r²SCAN run on Mn₃Fe₂Se₆ in C2 finished: cell volume V (22 atoms) = 542.3 Å³
PBEsol run on V₃B₄ in Immm finished: cell volume (Z = 2) = 117.5 Å³
MACE-MPA-0 (machine-learned potential) run on Pb₂NbSnSe₆ in P4/mmm finished: unit-cell volume = 284.9 Å³, number of formula units Z = 1
PET-OMat-S (machine-learned potential) run on SnGeSi in C2/m finished: unit cell volume (12 atoms) = 316.5 Å³, volume per atom = 26.37 Å³
PBEsol run on MgLuNi₄ in F4̄3m finished: cell volume V (24 atoms) = 321.2 Å³, volume per atom = 13.38 Å³
LDA run on SrRu₂Si₂ in I4/mmm finished: unit cell volume (10 atoms) = 172.9 Å³
r²SCAN run on MgCdHg2S4 in R3m finished: cell volume V (hexagonal axes) = 601.6 Å³, number of formula units Z = 3
PET-OMat-S (machine-learned potential) run on TiC in P63mc finished: volume of the unit cell = 134.4 Å³, number of formula units Z = 6